{"formula": "Ag2CaSiSe4", "sg": "I222", "case": "phosphorus substitutional on silicon (PSi), at the chemical potential limit most favorable to the defect", "xc": "r2SCAN+rVV10 with HSE06 band edges", "defect formation energy E^f for a mid-gap Fermi level [eV]": 0.97}
{"formula": "Ti2HfC3", "sg": "P-3m1", "xc": "r²SCAN", "interband ε_2 at 3 eV": 14, "interband ε_2 at 5 eV": 11}
{"formula": "Ce2PuO4Se", "sg": "P4/mmm", "xc": "r2SCAN+U", "ΔE_hull [meV/atom]": 5, "crystallographic density D_x [g/cm3]": 8.01}
{"formula": "Tc2MnCaO6", "sg": "P42/nmc", "xc": "r2SCAN+U", "bulk modulus K [GPa]": 204}